Simulation summary

When magnesium telluride (MgTe) [R-3m, No. 166] (at 600 K) is calculated with r²SCAN+rVV10, the lattice thermal conductivity within one 100 nm grain (a) is 2.8 W/(m K), the lattice thermal conductivity within one 100 nm grain (b) is 2.8 W/(m K) and the lattice thermal conductivity within one 100 nm grain (c) is 0.48 W/(m K).
We ran DFT (r2SCAN) on AgPdF<sub>6</sub> [P-1, No. 2] (at 300 K) and found that its lattice thermal conductivity within one 100 nm grain (a) is 1.7 W/(m K), its lattice thermal conductivity within one 100 nm grain (b) is 2.8 W/(m K) and its lattice thermal conductivity within one 100 nm grain (c) is 3.0 W/(m K).
We ran r²SCAN+U on FeSc(AsO<sub>4</sub>)<sub>2</sub> [I-4m2, No. 119] (at 300 K) and found that its lattice thermal conductivity within one 100 nm grain (a) is 2.8 W/(m K), its lattice thermal conductivity within one 100 nm grain (b) is 2.8 W/(m K) and its lattice thermal conductivity within one 100 nm grain (c) is 3.1 W/(m K).
We ran r²SCAN+rVV10 on RbHf<sub>2</sub>Br<sub>9</sub> [P2/c, No. 13] (at 300 K) and found that its lattice thermal conductivity within one 100 nm grain (a) is 0.26 W/(m K), its lattice thermal conductivity within one 100 nm grain (b) is 0.21 W/(m K) and its lattice thermal conductivity within one 100 nm grain (c) is 0.25 W/(m K).
We ran DFT (r2SCAN) on β-NaFeO2-type lithium indium disulfide (at 300 K) and found that its lattice thermal conductivity within one 100 nm grain (a) is 3.1 W/(m K), its lattice thermal conductivity within one 100 nm grain (b) is 3.0 W/(m K) and its lattice thermal conductivity within one 100 nm grain (c) is 3.7 W/(m K).
When Ba<sub>11</sub>In<sub>6</sub>O<sub>3</sub> [I4/mcm, No. 140] (at 300 K) is calculated with DFT (r2SCAN) (remark: metallic, and in good metals electrons carry most of the heat; the lattice part leaves out scattering by electrons, so may be too high), the lattice thermal conductivity within one 100 nm grain (a) is 0.53 W/(m K), the lattice thermal conductivity within one 100 nm grain (b) is 0.53 W/(m K) and the lattice thermal conductivity within one 100 nm grain (c) is 0.56 W/(m K).
We ran r²SCAN+rVV10 on BaCaMgAsP [Cmc2<sub>1</sub>, No. 36] (at 300 K) and found that its lattice thermal conductivity within one 100 nm grain (a) is 2.6 W/(m K), its lattice thermal conductivity within one 100 nm grain (b) is 1.2 W/(m K) and its lattice thermal conductivity within one 100 nm grain (c) is 1.9 W/(m K).
We ran DFT (r2SCAN) on LiTaTeO6 [R3] (at 600 K) and found that its lattice thermal conductivity within one 100 nm grain (a) is 4.6 W/(m K), its lattice thermal conductivity within one 100 nm grain (b) is 4.6 W/(m K) and its lattice thermal conductivity within one 100 nm grain (c) is 5.8 W/(m K).
When manganese(III) orthophosphate (MnPO<sub>4</sub>) [C2/c, No. 15] (at 600 K) is calculated with r²SCAN+U, the lattice thermal conductivity within one 100 nm grain (a) is 4.1 W/(m K), the lattice thermal conductivity within one 100 nm grain (b) is 3.9 W/(m K) and the lattice thermal conductivity within one 100 nm grain (c) is 2.8 W/(m K).
When YAl<sub>2</sub>N<sub>3</sub> [Cmc2<sub>1</sub>, No. 36] (at 600 K) is calculated with DFT (r2SCAN), the lattice thermal conductivity within one 100 nm grain (a) is 4.7 W/(m K), the lattice thermal conductivity within one 100 nm grain (b) is 4.7 W/(m K) and the lattice thermal conductivity within one 100 nm grain (c) is 6.9 W/(m K).
We ran r²SCAN+rVV10 on CdGaSbS [R3m, No. 160] (at 300 K) and found that its lattice thermal conductivity within one 100 nm grain (a) is 5.9 W/(m K), its lattice thermal conductivity within one 100 nm grain (b) is 5.9 W/(m K) and its lattice thermal conductivity within one 100 nm grain (c) is 4.2 W/(m K).
We ran DFT (r2SCAN) on distorted inverse spinel lithium copper vanadate (at 300 K) and found that its lattice thermal conductivity within one 100 nm grain (a) is 5.3 W/(m K), its lattice thermal conductivity within one 100 nm grain (b) is 4.1 W/(m K) and its lattice thermal conductivity within one 100 nm grain (c) is 1.5 W/(m K).
When SrCa<sub>5</sub>S<sub>6</sub> [C2/m, No. 12] (at 300 K) is calculated with DFT (r2SCAN), the lattice thermal conductivity within one 100 nm grain (a) is 6.0 W/(m K), the lattice thermal conductivity within one 100 nm grain (b) is 5.4 W/(m K) and the lattice thermal conductivity within one 100 nm grain (c) is 6.2 W/(m K).
We ran r²SCAN+rVV10 on K<sub>2</sub>Cd<sub>2</sub>OSe<sub>2</sub> [C2/m, No. 12] (at 300 K) and found that its lattice thermal conductivity within one 100 nm grain (a) is 1.0 W/(m K), its lattice thermal conductivity within one 100 nm grain (b) is 1.2 W/(m K) and its lattice thermal conductivity within one 100 nm grain (c) is 0.70 W/(m K).
We ran r²SCAN+U on Ba5Y8Mn4O21 [I4/m] (at 600 K) and found that its lattice thermal conductivity within one 100 nm grain (a) is 1.4 W/(m K), its lattice thermal conductivity within one 100 nm grain (b) is 1.4 W/(m K) and its lattice thermal conductivity within one 100 nm grain (c) is 1.9 W/(m K).
We ran DFT (r2SCAN) on anhydrous calcium tartrate (CaH<sub>4</sub>C<sub>4</sub>O<sub>6</sub>) [C222<sub>1</sub>, No. 20] (at 300 K) and found that its lattice thermal conductivity within one 100 nm grain (c) is 1.3 W/(m K).
When CsVP<sub>2</sub>S<sub>7</sub> [C2, No. 5] (at 300 K) is calculated with DFT (r2SCAN), the lattice thermal conductivity within one 100 nm grain (a) is 1.0 W/(m K), the lattice thermal conductivity within one 100 nm grain (b) is 0.61 W/(m K) and the lattice thermal conductivity within one 100 nm grain (c) is 0.21 W/(m K).
We ran r²SCAN+U on cobaltous carbonate (CoCO<sub>3</sub>) [Pnma, No. 62] (at 300 K) and found that its lattice thermal conductivity within one 100 nm grain (a) is 4.7 W/(m K), its lattice thermal conductivity within one 100 nm grain (b) is 5.6 W/(m K) and its lattice thermal conductivity within one 100 nm grain (c) is 4.6 W/(m K).
We ran r²SCAN+rVV10 on MgCdSeS [P3m1] (at 300 K) and found that its lattice thermal conductivity within one 100 nm grain (a) is 6.5 W/(m K), its lattice thermal conductivity within one 100 nm grain (b) is 6.5 W/(m K) and its lattice thermal conductivity within one 100 nm grain (c) is 3.3 W/(m K).
We ran DFT (r2SCAN) on NdCrOSe<sub>2</sub> [C2/m, No. 12] (at 600 K) and found that its lattice thermal conductivity within one 100 nm grain (a) is 2.3 W/(m K), its lattice thermal conductivity within one 100 nm grain (b) is 3.5 W/(m K) and its lattice thermal conductivity within one 100 nm grain (c) is 2.0 W/(m K).
When SmPS [Pnma, No. 62] (at 600 K) is calculated with DFT (r2SCAN), the lattice thermal conductivity within one 100 nm grain (a) is 2.5 W/(m K), the lattice thermal conductivity within one 100 nm grain (b) is 3.3 W/(m K) and the lattice thermal conductivity within one 100 nm grain (c) is 1.2 W/(m K).
We ran DFT (r2SCAN) on Dy<sub>3</sub>NiGaS<sub>7</sub> [P6<sub>3</sub>, No. 173] (at 300 K) and found that its lattice thermal conductivity within one 100 nm grain (a) is 1.0 W/(m K), its lattice thermal conductivity within one 100 nm grain (b) is 1.0 W/(m K) and its lattice thermal conductivity within one 100 nm grain (c) is 1.7 W/(m K).
We ran r²SCAN+rVV10 on BiAlSe [P21/m] (at 300 K) and found that its lattice thermal conductivity within one 100 nm grain (a) is 0.49 W/(m K), its lattice thermal conductivity within one 100 nm grain (b) is 4.6 W/(m K) and its lattice thermal conductivity within one 100 nm grain (c) is 1.3 W/(m K).
When GeSeS [Pmm2] (at 300 K) is calculated with r²SCAN+rVV10, the lattice thermal conductivity within one 100 nm grain (a) is 20 W/(m K), the lattice thermal conductivity within one 100 nm grain (b) is 14 W/(m K) and the lattice thermal conductivity within one 100 nm grain (c) is 0.63 W/(m K).